Calculations on FeRu4Al5 (P4/mmm) with DFT-r2SCAN yield a states at the Fermi level per eV per atom of its element (Fe 3d) of 0.42, a states at the Fermi level per eV per atom of its element (Ru 4d) of 0.99 and a states at the Fermi level per eV per atom of its element (Al 3p) of 0.13.
Calculations on Ni2Y3 (R-3) with DFT-r2SCAN yield a states at the Fermi level per eV per atom of its element (Y 4d) of 1.16 and a states at the Fermi level per eV per atom of its element (Ni 3d) of 0.39.
With DFT-r2SCAN, we obtain for Co2GdB2 (I4/mmm) a states at the Fermi level per eV per atom of its element (Gd 5d) of 0.45, a states at the Fermi level per eV per atom of its element (Gd 4f) of 0.034, a states at the Fermi level per eV per atom of its element (Co 3d) of 0.39 and a states at the Fermi level per eV per atom of its element (B 2p) of 0.15.
Calculations on Ga3RhSr (I4mm) with DFT-r2SCAN yield a states at the Fermi level per eV per atom of its element (Sr 4d) of 0.45, a states at the Fermi level per eV per atom of its element (Rh 4d) of 0.66, a states at the Fermi level per eV per atom of its element (Ga 4s) of 0.051 and a states at the Fermi level per eV per atom of its element (Ga 4p) of 0.42.
Calculations on Ba2Sb3 (Immm) with r2SCAN+rVV10 yield a states at the Fermi level per eV per atom of its element (Ba 5d) of 0.21, a states at the Fermi level per eV per atom of its element (Sb 5s) of 0.048 and a states at the Fermi level per eV per atom of its element (Sb 5p) of 0.47.
With DFT-r2SCAN, we obtain for SnPd2Y5 (I4/mcm) a states at the Fermi level per eV per atom of its element (Y 4d) of 1.09, a states at the Fermi level per eV per atom of its element (Pd 4d) of 0.14, a states at the Fermi level per eV per atom of its element (Sn 5s) of 0.018 and a states at the Fermi level per eV per atom of its element (Sn 5p) of 0.25.
Calculations on GaZnMn2 (I4/mmm) with DFT-r2SCAN yield a states at the Fermi level per eV per atom of its element (Mn 3d) of 0.58, a states at the Fermi level per eV per atom of its element (Zn 3d) of 0.012, a states at the Fermi level per eV per atom of its element (Ga 4s) of 0.041 and a states at the Fermi level per eV per atom of its element (Ga 4p) of 0.32.
With DFT-r2SCAN, we obtain for Sn2InZn (P4/mmm) a states at the Fermi level per eV per atom of its element (Zn 3d) of 0.011, a states at the Fermi level per eV per atom of its element (In 5s) of 0.13, a states at the Fermi level per eV per atom of its element (In 5p) of 0.29, a states at the Fermi level per eV per atom of its element (Sn 5s) of 0.082 and a states at the Fermi level per eV per atom of its element (Sn 5p) of 0.49.
With DFT-r2SCAN, we obtain for Rh3ZnO6 (Cmmm) a states at the Fermi level per eV per atom of its element (Zn 3d) of 0.053, a states at the Fermi level per eV per atom of its element (Rh 4d) of 0.91 and a states at the Fermi level per eV per atom of its element (O 2p) of 0.30.
Calculations on Bi2Pd9Sb (P4/mmm) with DFT-r2SCAN yield a states at the Fermi level per eV per atom of its element (Pd 4d) of 0.72, a states at the Fermi level per eV per atom of its element (Bi 6s) of 0.066, a states at the Fermi level per eV per atom of its element (Bi 6p) of 1.16, a states at the Fermi level per eV per atom of its element (Sb 5s) of 0.057 and a states at the Fermi level per eV per atom of its element (Sb 5p) of 1.06.
With DFT-r2SCAN, we obtain for ScPd6Si4 (P-6m2) a states at the Fermi level per eV per atom of its element (Sc 3d) of 0.97, a states at the Fermi level per eV per atom of its element (Pd 4d) of 0.19 and a states at the Fermi level per eV per atom of its element (Si 3p) of 0.34.
Calculations on Sn3InSc2 (I41/amd) with DFT-r2SCAN yield a states at the Fermi level per eV per atom of its element (Sc 3d) of 0.65, a states at the Fermi level per eV per atom of its element (In 5s) of 0.068, a states at the Fermi level per eV per atom of its element (In 5p) of 0.23, a states at the Fermi level per eV per atom of its element (Sn 5s) of 0.029 and a states at the Fermi level per eV per atom of its element (Sn 5p) of 0.24.
Calculations on SnLa4SeS2 (P2/m) with r2SCAN+rVV10 yield a states at the Fermi level per eV per atom of its element (La 5d) of 0.54, a states at the Fermi level per eV per atom of its element (La 4f) of 0.11, a states at the Fermi level per eV per atom of its element (Sn 5s) of 0.001, a states at the Fermi level per eV per atom of its element (Sn 5p) of 0.23, a states at the Fermi level per eV per atom of its element (Se 4p) of 0.056 and a states at the Fermi level per eV per atom of its element (S 3p) of 0.049.
Calculations on MoPbRbO5 (C2/c) with DFT-r2SCAN yield a states at the Fermi level per eV per atom of its element (Pb 6s) of 0.15, a states at the Fermi level per eV per atom of its element (Pb 6p) of 0.036, a states at the Fermi level per eV per atom of its element (Mo 4d) of 0.024 and a states at the Fermi level per eV per atom of its element (O 2p) of 0.047.
Calculations on La3CBi (Pm-3m) with r2SCAN+rVV10 yield a states at the Fermi level per eV per atom of its element (La 5d) of 0.91, a states at the Fermi level per eV per atom of its element (La 4f) of 0.13, a states at the Fermi level per eV per atom of its element (C 2p) of 0.22, a states at the Fermi level per eV per atom of its element (Bi 6s) of 0.015 and a states at the Fermi level per eV per atom of its element (Bi 6p) of 0.094.
With DFT-r2SCAN, we obtain for Mg2InGa5 (Pbam) a states at the Fermi level per eV per atom of its element (In 5s) of 0.098, a states at the Fermi level per eV per atom of its element (In 5p) of 0.26, a states at the Fermi level per eV per atom of its element (Ga 4s) of 0.11 and a states at the Fermi level per eV per atom of its element (Ga 4p) of 0.28.
With DFT-r2SCAN, we obtain for Sn3Ni12Ti (P4/mmm) a states at the Fermi level per eV per atom of its element (Ti 3d) of 0.14, a states at the Fermi level per eV per atom of its element (Ni 3d) of 0.51, a states at the Fermi level per eV per atom of its element (Sn 5s) of 0.026 and a states at the Fermi level per eV per atom of its element (Sn 5p) of 0.12.
Calculations on fct PtFe with DFT-r2SCAN yield a states at the Fermi level per eV per atom of its element (Fe 3d) of 0.81 and a states at the Fermi level per eV per atom of its element (Pt 5d) of 0.23.
Calculations on NiRh5In6 (P2/m) with DFT-r2SCAN yield a states at the Fermi level per eV per atom of its element (Ni 3d) of 0.54, a states at the Fermi level per eV per atom of its element (Rh 4d) of 0.43, a states at the Fermi level per eV per atom of its element (In 5s) of 0.020 and a states at the Fermi level per eV per atom of its element (In 5p) of 0.19.
Calculations on CoZr3Si3 (C2/m) with DFT-r2SCAN yield a states at the Fermi level per eV per atom of its element (Zr 4d) of 0.53, a states at the Fermi level per eV per atom of its element (Co 3d) of 0.56 and a states at the Fermi level per eV per atom of its element (Si 3p) of 0.082.
With DFT-r2SCAN, we obtain for CoGe2 (Fm-3m) a states at the Fermi level per eV per atom of its element (Co 3d) of 0.64, a states at the Fermi level per eV per atom of its element (Ge 4s) of 0.037 and a states at the Fermi level per eV per atom of its element (Ge 4p) of 0.24.
With DFT-r2SCAN, we obtain for GaSr2Ge3 (Cm) a states at the Fermi level per eV per atom of its element (Sr 4d) of 0.32, a states at the Fermi level per eV per atom of its element (Ga 4s) of 0.045, a states at the Fermi level per eV per atom of its element (Ga 4p) of 0.36, a states at the Fermi level per eV per atom of its element (Ge 4s) of 0.019 and a states at the Fermi level per eV per atom of its element (Ge 4p) of 0.24.
With DFT-r2SCAN, we obtain for Zn4Au3PtSr2 (P-4m2) a states at the Fermi level per eV per atom of its element (Sr 4d) of 0.51, a states at the Fermi level per eV per atom of its element (Pt 5d) of 0.27, a states at the Fermi level per eV per atom of its element (Au 5d) of 0.060 and a states at the Fermi level per eV per atom of its element (Zn 3d) of 0.006.
With DFT-r2SCAN, we obtain for Zn2PtPdLa (Imm2) a states at the Fermi level per eV per atom of its element (La 5d) of 0.81, a states at the Fermi level per eV per atom of its element (La 4f) of 0.10, a states at the Fermi level per eV per atom of its element (Pd 4d) of 0.24, a states at the Fermi level per eV per atom of its element (Pt 5d) of 0.20 and a states at the Fermi level per eV per atom of its element (Zn 3d) of 0.012.